Computed values

Calculations on orthorhombic Fe₅La₂B₄ [No. 69] with DFT-r2SCAN yield a net magnetization of 0.46 μB per atom.
With vdW-DF, we obtain for orthorhombic ordered Mn₂FeAl₀.₅Ga₀.₅ [No. 47] (superlattice with 1/1 periodicity) a net magnetization of 1.40 μB per atom.
With r²SCAN+U, we obtain for CaMn4Si5O15 [P-1] a net magnetization of 0.00 μB per atom.
With DFT-r2SCAN, we obtain for orthorhombic SnPb₃O₈ [No. 71] a net magnetization of 0.00 μB per atom.
Calculations on orthorhombic AgCuPt₂Mn₄ [No. 21] ((001) in-plane biaxial strain of +1%) with DFT-HSE06 (remark: doubtful: the result may have an error that comes from the set-up or the analysis) yield a net magnetization of 0.02 μB per atom.
Calculations on tetragonal CoMnVTi [No. 99] with DFT-r2SCAN yield a net magnetization of 0.26 μB per atom.
With r²SCAN+rVV10, we obtain for monoclinic InHg₂F₈ [No. 12] a net magnetization of 0.09 μB per atom.
With DFT-r2SCAN, we obtain for orthorhombic MnCd₃S₃Se [No. 38] a net magnetization of 0.62 μB per atom.
With r²SCAN+U, we obtain for Ti2O3F [Pnnm] a net magnetization of 0.00 μB per atom.
Calculations on BiCoTeO6 [P-31c] with DFT-r2SCAN yield a net magnetization of 0.00 μB per atom.
Calculations on KU2Se6 [Pnma] with r²SCAN+rVV10 (remark: the magnetic order is undecided) yield a net magnetization of 0.00 μB per atom.
With DFT-r2SCAN, we obtain for monoclinic GaCuTeS [No. 9] a net magnetization of 0.00 μB per atom.